Computed values

We ran r2SCAN on BaNi3 (R-3m, No. 166) and found that its volume of the unit cell (hexagonal axes) is 230.6 Å³ and its number of formula units Z is 3.
We ran r2SCAN on AuTl2 (I4/mcm, No. 140) and found that its unit cell volume (Z = 4) is 307.0 Å³ and its volume per atom is 25.58 Å³.
We ran PBE+D3(BJ) on Li2CaSnO4 (P-3m1, No. 164) and found that its unit cell volume (Z = 1) is 102.9 Å³.
When PuOF (plutonium oxyfluoride) (P4/nmm, No. 129) is calculated with PBEsol, the cell volume V (6 atoms) is 86.25 Å³.
We ran r2SCAN on Fe4Al (I4/m, No. 87) and found that its volume of the conventional unit cell (Z = 2) is 120.4 Å³.
When NbIn (P4/mmm, No. 123) is calculated with r2SCAN, the volume of the unit cell is 38.90 Å³ and the number of formula units Z is 1.
When CsAs4O6F (C2/m, No. 12) is calculated with HSE06+D3, the volume of the unit cell is 415.9 Å³, the number of formula units Z is 2 and the volume per atom is 17.33 Å³.
We ran HSEsol on Cu2MgS2 (P42/nmc, No. 137) and found that its unit-cell volume is 172.6 Å³ and its number of formula units Z is 2.
When TiRh3B (Pm-3m, No. 221) is calculated with PET-MAD-S 1.6 (machine-learned potential), the unit cell volume is 66.04 Å³ and the number of atoms in the cell is 5.
When Fe2RbSe2 (I4/mmm, No. 139) is calculated with PET-OMat-S (machine-learned potential), the conventional cell volume is 222.7 Å³ and the number of formula units Z is 2.
When BiGa2N3 (P3m1, No. 156) is calculated with PET-OMat-S (machine-learned potential), the cell volume (12 atoms) is 174.9 Å³ and the volume per atom is 14.57 Å³.
When NbCuGe (Pnma, No. 62) is calculated with r2SCAN, the unit-cell volume (Z = 4) is 176.6 Å³ and the volume per atom is 14.72 Å³.
We ran GFN1-xTB (tight binding) on Ga4AlPAs4 (Cm) and found that its unit cell volume is 464.0 Å³ and its number of formula units Z is 2.
We ran GFN1-xTB (tight binding) on Ga4P3As (Amm2) and found that its volume of the unit cell is 365.3 Å³, its number of atoms in the cell is 16 and its volume per atom is 22.83 Å³.
We ran PET-MAD-S 1.6 (machine-learned potential) on TlAt (thallium astatide) (Fm-3m, No. 225) and found that its unit cell volume (8 atoms) is 374.6 Å³.
We ran r2SCAN on HfNiSb (P63mc, No. 186) and found that its cell volume V (12 atoms) is 221.6 Å³.
When Ba3OS2 (P-3m1) is calculated with SevenNet-0 (machine-learned potential), the cell volume is 175.4 Å³ and the number of atoms in the cell is 6.
When LiNbO3-type magnesium titanate is calculated with PBE+U, the cell volume V (hexagonal axes) is 320.3 Å³ and the number of atoms in the cell is 30.
We ran PET-OMat-S (machine-learned potential) on ZrIrCo (Imma) and found that its unit cell volume (Z = 4) is 184.4 Å³.
We ran PBE on Tb5Pt2Bi (I4/mcm, No. 140) and found that its unit cell volume (Z = 4) is 854.7 Å³.
When USbAsO6 (Cm, No. 8) is calculated with r²SCAN+D3(BJ)-ATM, the conventional cell volume (18 atoms) is 258.9 Å³ and the volume per atom is 14.38 Å³.
We ran PET-MAD-S 1.6 (machine-learned potential) on CaSeO4 (I41/a) and found that its unit-cell volume is 296.7 Å³ and its number of formula units Z is 4.
We ran r2SCAN on Na5AlO4 (pentasodium aluminate) (Pmmn, No. 59) and found that its cell volume V (Z = 2) is 271.2 Å³.
We ran PBEsol on NaYbS2 (R-3m, No. 166) and found that its conventional cell volume (hexagonal axes) is 258.0 Å³ and its number of atoms in the cell is 12.
When In2Ga2Al3As7 (R3m, No. 160) is calculated with PBEsol, the volume of the unit cell (hexagonal axes, Z = 3) is 1019 Å³.
When FeRuGa6 (Pmn21) is calculated with r²SCAN+rVV10, the cell volume V is 262.0 Å³ and the number of formula units Z is 2.
When Sr2Pd3Pt (R-3m, No. 166) is calculated with r2SCAN, the cell volume (hexagonal axes) is 362.2 Å³, the number of atoms in the cell is 18 and the volume per atom is 20.12 Å³.
When GaBBi2 (P3m1, No. 156) is calculated with PBE, the unit cell volume (Z = 1) is 107.8 Å³ and the volume per atom is 26.96 Å³.
We ran PET-OMAD-S (machine-learned potential) on LiTl2InF6 (Fm-3m) and found that its unit cell volume (40 atoms) is 588.0 Å³.
When Ru7Pd (Im-3m) is calculated with HSE06, the conventional cell volume is 220.5 Å³ and the number of atoms in the cell is 16.
We ran r2SCAN on Sr2MgPt4Sn3 (P-4m2) and found that its unit cell volume is 228.4 Å³ and its number of atoms in the cell is 10.
When Zr8Mo (I4/mmm) is calculated with PBEsol, the unit cell volume (18 atoms) is 380.6 Å³.